Calculated properties

1. LaNaCsF5 (C2/c): r2SCAN meta-GGA average Bader volume per Cs atom 38.1 Å^3, average Bader volume per Na atom 9.4 Å^3, average Bader volume per La atom 19.4 Å^3, average Bader volume per F atom 20.0 Å^3
2. SnCu4Sr2As3 (P-4m2): r2SCAN meta-GGA average Bader volume per Sr atom 18.2 Å^3, average Bader volume per Cu atom 15.3 Å^3, average Bader volume per Sn atom 23.7 Å^3, average Bader volume per As atom 24.2 Å^3
3. VZnP2O7 (P2_1/c): r2SCAN+U average Bader volume per Zn atom 9.9 Å^3, average Bader volume per V atom 10.8 Å^3, average Bader volume per P atom 2.7 Å^3, average Bader volume per O atom 13.9 Å^3
4. Au3Ag2Pt2 (C2/m): r2SCAN meta-GGA average Bader volume per Pt atom 17.6 Å^3, average Bader volume per Ag atom 14.6 Å^3, average Bader volume per Au atom 17.5 Å^3
5. PuBeKSe3 (P2_1/m): r2SCAN+rVV10 average Bader volume per K atom 21.3 Å^3, average Bader volume per Be atom 2.6 Å^3, average Bader volume per Pu atom 21.4 Å^3, average Bader volume per Se atom 38.3 Å^3
6. Ag4Mg3Y (P4/mmm): r2SCAN meta-GGA average Bader volume per Y atom 16.0 Å^3, average Bader volume per Mg atom 6.8 Å^3, average Bader volume per Ag atom 30.4 Å^3
7. C11H8HgI3N3O (C2/m): r2SCAN+rVV10 average Bader volume per Hg atom 25.6 Å^3, average Bader volume per C atom 9.7 Å^3, average Bader volume per O atom 18.3 Å^3, average Bader volume per N atom 14.1 Å^3, average Bader volume per H atom 6.3 Å^3, average Bader volume per I atom 47.5 Å^3
8. Ru5NiZr6 (Immm): r2SCAN meta-GGA average Bader volume per Zr atom 13.3 Å^3, average Bader volume per Ni atom 17.1 Å^3, average Bader volume per Ru atom 21.9 Å^3
9. AlCaTeO6 (P-31c): r2SCAN meta-GGA average Bader volume per Ca atom 12.0 Å^3, average Bader volume per Al atom 3.2 Å^3, average Bader volume per Te atom 8.5 Å^3, average Bader volume per O atom 14.5 Å^3
10. Ga4Pd2NiCa (R-3m): r2SCAN meta-GGA average Bader volume per Ca atom 14.9 Å^3, average Bader volume per Ni atom 12.6 Å^3, average Bader volume per Pd atom 20.8 Å^3, average Bader volume per Ga atom 16.7 Å^3
11. IrNb5Ta6 (Immm): r2SCAN meta-GGA average Bader volume per Ta atom 17.4 Å^3, average Bader volume per Nb atom 16.7 Å^3, average Bader volume per Ir atom 23.0 Å^3
12. Mg3Ca2Ba (P4/mmm): r2SCAN meta-GGA average Bader volume per Ba atom 35.4 Å^3, average Bader volume per Ca atom 18.8 Å^3, average Bader volume per Mg atom 44.9 Å^3
13. BiScS2 (P3m1): r2SCAN+rVV10 average Bader volume per Bi atom 31.6 Å^3, average Bader volume per Sc atom 9.8 Å^3, average Bader volume per S atom 26.7 Å^3
14. cesium tetrabromocadmate (P2_1/c): r2SCAN+rVV10 average Bader volume per Cs atom 39.9 Å^3, average Bader volume per Cd atom 20.7 Å^3, average Bader volume per Br atom 43.2 Å^3
15. ZnCu5Mg4 (P4/mmm): r2SCAN meta-GGA average Bader volume per Mg atom 5.8 Å^3, average Bader volume per Cu atom 21.9 Å^3, average Bader volume per Zn atom 13.4 Å^3
16. ThCeCa2As4 (P2/m): r2SCAN+rVV10 average Bader volume per Ca atom 14.4 Å^3, average Bader volume per Ce atom 20.5 Å^3, average Bader volume per Th atom 22.9 Å^3, average Bader volume per As atom 35.5 Å^3